Calculated properties

Calculations on orthorhombic PtCo3 (space group Cmmm, #65) with r2SCAN yield an electronic DOS at the Fermi energy of 0.72 per eV per atom.
With r2SCAN, we obtain for orthorhombic Cu5RhY6 (space group Cmmm, #65) an interband ε_2 at 0.5 eV of 73, an interband ε_2 at 0.75 eV of 34, an interband ε_2 at 1 eV of 22, an interband ε_2 at 1.25 eV of 14, an interband ε_2 at 1.5 eV of 9.9 and an interband ε_2 at 2 eV of 6.7.
Calculations on V12O13 (space group P-1) with HSE06 yield a volume per atom of 10.1 A^3/atom.
Calculations on monoclinic Ga2Al4Au3La3 (space group Cm, #8) (+5.4% [001]/[010] shear strain) with r2SCAN yield a mean nearest-neighbor separation of 2.728 Å, a minimum first-shell distance around Al of 2.569 Å and a longest Al bond length in the first coordination shell of 2.923 Å.
With r2SCAN, we obtain for tetragonal TaRh2Ge (space group I4/mmm, #139) a principal EFG component V_zz at the Ge site of 8.91 ×10²¹ V/m², a η_Q(Ge) of 0.00, a size of the Ge NMR quadrupolar coupling C_Q of 42.2 MHz and a highest pure quadrupole resonance frequency of germanium of 7.04 MHz.
Calculations on alpha-V4As3 (space group Cmcm) with r2SCAN yield an average Bader charge of V of 0.98 e and an average Bader charge of As of -1.31 e.
Calculations on CaMn2PuO6 (space group R3) with r2SCAN+U yield a N(E_F) with SOC of 0.43 per eV per atom.
Calculations on HgAlSbTe (space group R3m) with r2SCAN's bands fitted to HSE06's (with spin-orbit coupling) yield a HSE06+SOC band gap of the bands used of 0.68 eV.
Calculations on paraelectric barium aluminate (uniaxial strain ∥ [0001]: +1.5%) with r2SCAN yield an E_strain of 1.946 meV per atom and a stress along the uniaxial loading direction (positive for tension) of 3.009 GPa.
Calculations on orthorhombic Ga8Ca3 (space group Immm, #71) with r2SCAN yield a partial DOS of Ca 3d states at E_F per eV and Ca atom of 0.33, a partial DOS of Ga 4s states at E_F per eV and Ga atom of 0.030 and a partial DOS of Ga 4p states at E_F per eV and Ga atom of 0.27.
Calculations on MgPd2Pt4 (space group C2/m) with r2SCAN yield an elastic stiffness C46 of 10.9 GPa.
Calculations on orthorhombic Bi2SnHg (space group Pmmn, #59) with PBEsol yield a near-Fermi-level density of states (DOS, window half-width ≈ 0.2 eV) of 0.492 states/eV per atom.
Calculations on orthorhombic PtCoBi2O8 (space group Cmmm, #65) with r2SCAN+U yield a principal EFG component V_zz at the Bi site of 21.3 ×10²¹ V/m², a η_Q(Bi) of 0.85, a size of the Bi NMR quadrupolar coupling C_Q of 217 MHz, a highest pure quadrupole resonance frequency of bismuth of 34.0 MHz, a principal EFG component V_zz at the Co site of -10.4 ×10²¹ V/m² and a η_Q(Co) of 0.49.
Calculations on Li2Pb3HfS6 (space group C2/m) with r2SCAN yield a minimum Hf–S interatomic distance of 2.56 Å, a minimum Li–S interatomic distance of 2.64 Å and a minimum Pb–S interatomic distance of 2.83 Å.
With SevenNet-0 (machine-learned potential), we obtain for tetragonal BePb2STe2 (space group I4/mmm, #139) a volume per atom of 30.8 A^3/atom.
With HSE06, we obtain for InGa2AlAs4 (space group Pmm2) (+1.6% biaxial strain in the (001) plane, other dimensions held) a lowest ω_opt(Γ) (< 0 if imaginary) of 59.56 1/cm.
With r2SCAN+rVV10, we obtain for orthorhombic Ta4FeSe4 (space group Pbam, #55) a N(E_F) with SOC of 0.36 per eV per atom.
Calculations on LaMgAgAl (space group F-43m) with r2SCAN yield an average Bader volume per La atom of 23.5 Å³, an average Bader volume per Mg atom of 7.9 Å³, an average Bader volume per Ag atom of 29.7 Å³ and an average Bader volume per Al atom of 32.4 Å³.
With r2SCAN, we obtain for rhombohedral Ta2Zn2NaF15 (space group R-3c, #167) a net magnetization of 0.00 μ_B/atom.
Calculations on triclinic C6H17AsN2O5 (space group P-1, #2) with r2SCAN+rVV10 yield a 4p orbital population per As atom (occupied states) of 1.2, a centre of gravity of the occupied As 4p states with respect to the top of the valence band of -5.14 eV, a 2p orbital population per O atom (occupied states) of 5.0, a centre of gravity of the occupied O 2p states with respect to the top of the valence band of -3.08 eV, a 2p orbital population per N atom (occupied states) of 3.5 and a centre of gravity of the occupied N 2p states with respect to the top of the valence band of -5.69 eV.
Calculations on Na3Ag3As2 (space group R-3m) (+2.4% uniaxial strain along [1-100]) with r2SCAN yield a theoretical minimum direct energy gap of 0.772 eV.
Calculations on triclinic Ba2CuAs2O8 (space group P-1, #2) with r2SCAN+U yield an average spin moment per Cu atom including induced moments of 1 μ_B.
With r2SCAN+rVV10, we obtain for triclinic C17H11Cl2CuHgN5 (space group P-1, #2) an energy above the convex hull of 278 meV per atom, an E_coh per atom of 5.09 eV per atom, a mass density of 2.35 g/cm3 and a ΔH_f (incl. SOC) of 0.001 eV per atom.
Calculations on ZrPN3 (space group C2/c) (at 300 K) with r2SCAN yield a lattice thermal conductivity (k_L) of 8.6 W/(m K), a κ_L (isotopically pure) of 8.7 W/(m K), a κ_L at 100 nm grain size of 5.2 W/(m K), a lattice thermal diffusivity α_L of 3.6 mm²/s, a C_V/V of 2.36 MJ/(m³ K) and an anharmonic phonon line width in % of frequency (heat-capacity-weighted average) of 1.4.